| Crystal | Symmetry | Theory | Result |
|---|---|---|---|
| orthorhombic Sc3NiCu2 | Cmmm | r2SCAN | cell volume V (Z = 2) 197.8 Å³ |
| BaCaPdAg | R3m | r2SCAN | cell volume V (hexagonal axes) 360.2 Å³; number of atoms in the cell 12; volume per atom 30.02 Å³ |
| tetragonal Mg3PtPd2 | P4/mmm | MS-PBEl | cell volume V (6 atoms) 94.10 Å³ |
| orthorhombic Rb2Pt3Se4 | Fmmm | PET-OMat-S (machine-learned potential) | cell volume V 1056 Å³; number of formula units Z 4; volume per atom 29.33 Å³ |
| ZnMoO4 | R-3 | r²SCAN+D4 | cell volume V (hexagonal axes, 36 atoms) 490.3 Å³ |
| orthorhombic Ca3Pd2Sn2 | Pbcm | r²SCANh | cell volume V 697.5 Å³; number of atoms in the cell 28; volume per atom 24.91 Å³ |
| CdI2-type platinum diselenide | - | vdW-DF-C09 | cell volume V (Z = 1) 61.59 Å³; volume per atom 20.53 Å³ |
| orthorhombic Ga3AsSe3 | Pmm2 | r²SCAN+rVV10 | cell volume V (Z = 1) 169.1 Å³ |
| trigonal TePBr | P3m1 | r²SCAN+D4 | cell volume V (3 atoms) 80.42 Å³ |
| rhombohedral cesium hexachlorotantalate(V) (CsTaCl6) | R-3 | PBE | cell volume V (hexagonal axes, Z = 3) 812.6 Å³; volume per atom 33.86 Å³ |
| triclinic YFeAsO6 | P1 | r²SCAN+U+rVV10 | cell volume V (72 atoms) 842.4 Å³; volume per atom 11.70 Å³ |
| NbCoMo4 | Cmmm | PBEsol | cell volume V (12 atoms) 179.4 Å³ |
| trigonal ordered ZrS0.75Se0.25Te | P3m1 | BEEF-vdW | cell volume V 355.4 Å³; number of atoms in the cell 12 |
| SnGe | P63/mmc | PBE | cell volume V 100.6 Å³; number of formula units Z 2; volume per atom 25.16 Å³ |
| H4SnN2F2 | C2/m | HSE06+D3(BJ) | cell volume V 166.8 Å³; number of atoms in the cell 18; volume per atom 9.265 Å³ |
| trigonal Gd2PI2 | P-3m1 | r²SCAN+rVV10 | cell volume V 156.1 Å³; number of formula units Z 1 |
| Ba6Co2NiGe3 | Cm | PET-OMat-S (machine-learned potential) | cell volume V 850.0 Å³; number of formula units Z 2; volume per atom 35.41 Å³ |
| BeNbOsGa | F-43m | CAM-B3LYP | cell volume V (16 atoms) 222.0 Å³; volume per atom 13.88 Å³ |
| cubic WRu2In | Fm-3m | PET-MAD-S 1.6 (machine-learned potential) | cell volume V 248.7 Å³; number of atoms in the cell 16 |
| tetragonal BaSr5O6 | P4/mmm | r2SCAN | cell volume V (Z = 1) 215.2 Å³ |
| monoclinic ordered Sr0.5Ca0.5SnTe0.5S1.5 | Pm | PBEsol | cell volume V 216.2 Å³; number of atoms in the cell 8; volume per atom 27.02 Å³ |
| Ruddlesden-Popper Sr2ZrO4 | - | r2SCAN | cell volume V 216.4 Å³; number of formula units Z 2 |
| monoclinic ordered Ba2HgAs0.5P1.5 | Cm | HSE06 | cell volume V 620.7 Å³; number of atoms in the cell 20 |
| hexagonal B4N3P | P-6m2 | PBE+D3(BJ) | cell volume V 84.89 Å³; number of atoms in the cell 8 |
| antiperovskite Co3SnC | - | PET-OMat-S (machine-learned potential) | cell volume V 56.61 Å³; number of atoms in the cell 5 |
| orthorhombic Sr2OSe | Pmmn | HSE06 | cell volume V (8 atoms) 197.0 Å³; volume per atom 24.63 Å³ |
| Fe3NiB2 | Cmcm | r2SCAN | cell volume V (24 atoms) 216.2 Å³ |
| KLuTe2 | R-3m | CAM-B3LYP | cell volume V (hexagonal axes) 419.2 Å³; number of formula units Z 3; volume per atom 34.93 Å³ |
| tetragonal LaTiN2 | P4/mmm | PBEsol | cell volume V (Z = 1) 56.36 Å³; volume per atom 14.09 Å³ |
| rhombohedral CoFe | R-3m | MACE-MPA-0 (machine-learned potential) | cell volume V (hexagonal axes, 6 atoms) 69.49 Å³ |
| orthorhombic CsTa3Te3 | Immm | r²SCAN+rVV10 | cell volume V 856.5 Å³; number of formula units Z 4; volume per atom 30.59 Å³ |
| tetragonal K5AgI4 | I4/mmm | r²SCAN+rVV10 | cell volume V 851.0 Å³; number of formula units Z 2; volume per atom 42.55 Å³ |